Calculations on ordered WS1.5Se0.5 (Pc) with revTPSS yield a calculated smallest direct gap of 1.683 eV. Calculations on Au2F8Mg (C2/m) with DSH yield a calculated smallest direct gap of 6.508 eV. With r2SCANh+SOC, we obtain for BaBeCaSb2 (Cmc21) (pressurized to 2 GPa) a calculated smallest direct gap of 0.845 eV. Calculations on CdZnTe2 (R3m) with LDA (remark: doubtful: the result may owe much to the strain of another method's geometry) yield a calculated smallest direct gap of 0.488 eV. Calculations on Cl6CsInK2 (R3) (+2% (0001) biaxial strain) with HSE06 yield a calculated smallest direct gap of 5.346 eV. With r2SCAN50+SOC, we obtain for BeCu2SnTe4 (I-4) a calculated smallest direct gap of 3.246 eV. Calculations on SnSiO4 (I-4) (at 2.5 GPa) with DSH yield a calculated smallest direct gap of 7.936 eV. Calculations on C14H4Se12 (P21) with DD-r2SCANH yield a calculated smallest direct gap of 2.622 eV. Calculations on BeCd3S4 (P-43m) (on the lattice of BeZn3S4) with HISS yield a calculated smallest direct gap of 3.925 eV. Calculations on C12H10Br2ZnN2O4 (P-1) (on the lattice of C12H10Cl2ZnN2O4) with HSE06+D3 yield a calculated smallest direct gap of 3.335 eV. With LAK, we obtain for AlInS3 (R3c) (uniaxial strain ∥ [0001]: -3%) a calculated smallest direct gap of 2.979 eV. With HSE06, we obtain for La2O6PdZn (R-3) a calculated smallest direct gap of 3.151 eV and a hole mass (harmonic mean over directions) of 2.559 m_e. Calculations on Cl6HgNa2Sn (R3) with GW (G₀W₀@HSE06) yield a calculated smallest direct gap of 3.983 eV. Calculations on AgBr6Cs2P (Fm-3m) with HSE06 yield a calculated smallest direct gap of 2.284 eV. Calculations on CIn2O (I-42d) with HISS yield a calculated smallest direct gap of 1.431 eV. With HSE06, we obtain for AsAuCaSr (F-43m) a calculated smallest direct gap of 0.739 eV, a hole mass (harmonic mean over directions) of 0.140 m_e, a shear modulus (Hill average) of 26.65 GPa, a Young's modulus (Hill average) of 67.50 GPa, an elastic constant C11 of 110.3 GPa and an elastic constant C12 of 17.05 GPa. Calculations on CdHgZn2S4 (Cm) (-1.5% uniaxial strain along [010]) with sX-LDA yield a calculated smallest direct gap of 1.677 eV. With vdW-DF-cx, we obtain for Ag2O6PV (C2/m) (pressurized to 2 GPa) a calculated smallest direct gap of 1.832 eV. Calculations on Ca2CN2F2 (P-3m1) with HSE06 yield a calculated smallest direct gap of 5.316 eV. With RS-DDH+SOC, we obtain for ordered Cs1.5Rb0.5Se (P-4m2) a calculated smallest direct gap of 3.537 eV. Calculations on cesium metaniobate (P4mm) with HSE06 yield a calculated smallest direct gap of 3.986 eV. Calculations on B2NSb (I-42d) with HSE06 yield a calculated smallest direct gap of 2.561 eV. Calculations on AgBaP3Si2 (P21/m) with LDA yield a calculated smallest direct gap of 1.586 eV. Calculations on MgSnS3 (R-3) with r2SCAN+D3(BJ) yield a calculated smallest direct gap of 2.072 eV. With HSE06, we obtain for a thin film exposing the (001) face of BiCuO3 (thickness t ≈ 13 Å (ordered-cell indices), Sb substitution at the outermost Bi sites) a calculated smallest direct gap of 1.814 eV. Calculations on AuGaTe2 (I-42d) with PBEsol+SOC (remark: doubtful: the gap is so narrow that the bands may be crossed or inverted) yield a calculated smallest direct gap of 0.041 eV. Calculations on a (11-20)-oriented N2WZn surface (P63/mmc) (film thickness 5.8 Å) with HSE06 yield a calculated smallest direct gap of 0.663 eV. Calculations on Al2InP3 (Imm2) (pressurized to 2 GPa) with AM05 yield a calculated smallest direct gap of 1.564 eV. Calculations on BGa3InP5 (R3m) (-1.5% (11-20) biaxial strain) with evGW0@r2SCAN yield a calculated smallest direct gap of 0.918 eV. With evGW0@r2SCAN, we obtain for ordered In0.5Al0.5As (P3m1) (-2% (11-20) biaxial strain) a calculated smallest direct gap of 1.710 eV. Calculations on LiYS2 (R-3m) with HSE06 yield a calculated smallest direct gap of 3.993 eV. With evGW0@r2SCAN, we obtain for Ba2Nb2O7 (C2/m) (uniaxial strain ∥ [010]: +3%) a calculated smallest direct gap of 5.991 eV.